First-principles data

TbZnSn in P63/mmc, (0001) surface, ending in half a plane of Tb over Sn by r2SCAN meta-GGA => γ_surf 1.28 J/m2
BaIn2BiSb in P2/m, (110) surface by r²SCAN+rVV10 => γ_surf 0.52 J/m2
BaO3Sn2 in C2/c, (010) facet, top layer Ba, then O by r2SCAN meta-GGA => γ_surf 0.65 J/m2
CReTa in P4/nmm, (001) facet by r2SCAN meta-GGA => γ_surf 1.90 J/m2